## InAlN2 (Pna21), at 300 K
r²SCAN results
phonon frequency below which 50% of the heat is carried: 68 cm⁻¹
phonon frequency below which 90% of the heat is carried: 116 cm⁻¹

## stannite Cu₂HgSiTe₄ (I4̄2m), at T = 300 K
r2SCAN+rVV10 results
phonon frequency below which 50% of the heat is carried: 21 cm⁻¹
phonon frequency below which 90% of the heat is carried: 78 cm⁻¹

## Y₂MnF₈ (C2/m), at T = 300 K
r2SCAN+U results
phonon frequency below which 50% of the heat is carried: 66 cm⁻¹
phonon frequency below which 90% of the heat is carried: 230 cm⁻¹

## NiSiF6 (R-3), at 600 K
r2SCAN+U results
phonon frequency below which 50% of the heat is carried: 72 cm⁻¹
phonon frequency below which 90% of the heat is carried: 179 cm⁻¹